DFT results

r²SCAN predicts that ZnSnBi2 in I-42d has a volume of the conventional unit cell of 555.2 Å³ and a number of formula units Z of 4.
r2SCAN+rVV10 gives Ti6Re2Os3Hg5 in No. 115 a volume of the conventional unit cell of 283.0 Å³, a number of atoms in the cell of 16 and a volume per atom of 17.69 Å³.
GGA-PBE gives Sc2AlBi3 in No. 187 a volume of the conventional unit cell (Z = 1) of 167.3 Å³ and a volume per atom of 27.89 Å³.
GGA-PBEsol predicts that FePt2Ni5 in No. 123 has a volume of the conventional unit cell (8 atoms) of 94.19 Å³ and a volume per atom of 11.77 Å³.
GGA-PBEsol gives ZnC4H4O4 in C2 a volume of the conventional unit cell (26 atoms) of 278.9 Å³.
r²SCAN predicts that SrSn4 in No. 63 has a volume of the conventional unit cell of 580.0 Å³, a number of formula units Z of 4 and a volume per atom of 29.00 Å³.
r2SCANh predicts that CaCd7Be8O16 in No. 82 has a volume of the conventional unit cell (64 atoms) of 657.9 Å³ and a volume per atom of 10.28 Å³.
r²SCAN predicts that Cu2AgIn3 in No. 115 has a volume of the conventional unit cell (Z = 4) of 449.8 Å³ and a volume per atom of 18.74 Å³.
HSE predicts that La3Y2LuSb3P3 in No. 8 has a volume of the conventional unit cell of 676.3 Å³, a number of atoms in the cell of 24 and a volume per atom of 28.18 Å³.
r²SCAN predicts that MgCdHg4S6 in No. 8 has a volume of the conventional unit cell (24 atoms) of 609.7 Å³ and a volume per atom of 25.40 Å³.
r2SCAN+rVV10 predicts that KAg3TeSe in No. 2 has a volume of the conventional unit cell (Z = 2) of 306.4 Å³.
r2SCANh gives Zr3TaO3NS4 in No. 4 a volume of the conventional unit cell of 364.8 Å³ and a number of formula units Z of 2.
r²SCAN gives Rh3Ir in No. 194 a volume of the conventional unit cell (Z = 2) of 111.5 Å³.
PET-OMat-S+D3(BJ) (machine-learned potential) gives InSe2 in No. 12 a volume of the conventional unit cell (Z = 4) of 307.8 Å³.
r²SCAN gives SrPa2O6 in No. 162 a volume of the conventional unit cell (Z = 1) of 153.2 Å³.
r²SCAN predicts that Tc2BeB in No. 38 has a volume of the conventional unit cell of 81.36 Å³, a number of formula units Z of 2 and a volume per atom of 10.17 Å³.
r²SCAN gives SrPdGe in No. 198 a volume of the conventional unit cell (Z = 4) of 292.1 Å³ and a volume per atom of 24.34 Å³.
r2SCAN+SOC gives SnS2 in No. 140 a volume of the conventional unit cell of 271.3 Å³, a number of formula units Z of 4 and a volume per atom of 22.61 Å³.
r²SCAN gives D03 Ta3W in No. 225 a volume of the conventional unit cell of 278.0 Å³ and a number of atoms in the cell of 16.
r2SCAN+rVV10 predicts that CsSiF5 in No. 160 has a volume of the conventional unit cell (hexagonal axes) of 804.7 Å³ and a number of formula units Z of 6.
PET-MAD-S 1.6 (machine-learned potential) gives SnIn2Se4 in No. 119 a volume of the conventional unit cell of 370.4 Å³, a number of formula units Z of 2 and a volume per atom of 26.46 Å³.
vdW-DF3-opt2 gives Cd2SCl2 in No. 164 a volume of the conventional unit cell (Z = 1) of 114.4 Å³ and a volume per atom of 22.89 Å³.
GGA-PBEsol gives TiRu5Si4 in No. 123 a volume of the conventional unit cell of 126.8 Å³ and a number of formula units Z of 1.
r²SCAN gives V2Mo8Al in No. 12 a volume of the conventional unit cell (22 atoms) of 331.3 Å³.
EAM (force field) gives Co7Pd in No. 44 a volume of the conventional unit cell (16 atoms) of 186.8 Å³.
GGA-PBEsol gives LiBSe2 in I-42d a volume of the conventional unit cell of 278.3 Å³, a number of atoms in the cell of 16 and a volume per atom of 17.40 Å³.
HSE gives TaNb3As4O4 in No. 8 a volume of the conventional unit cell of 477.0 Å³, a number of formula units Z of 2 and a volume per atom of 19.87 Å³.
r2SCAN+U gives YCrO3 in No. 62 a volume of the conventional unit cell (Z = 4) of 219.0 Å³.
HSE gives B20 RuGe in P213 a volume of the conventional unit cell (Z = 4) of 112.6 Å³.
PET-MAD-S 1.6 (machine-learned potential) predicts that Fr2NbSeI5 in No. 107 has a volume of the conventional unit cell of 766.7 Å³ and a number of atoms in the cell of 18.
GGA-PBE predicts that rock salt SrO has a volume of the conventional unit cell (8 atoms) of 139.5 Å³ and a volume per atom of 17.44 Å³.
GGA-PBE gives In2AsSb in No. 9 a volume of the conventional unit cell of 1057 Å³ and a number of atoms in the cell of 32.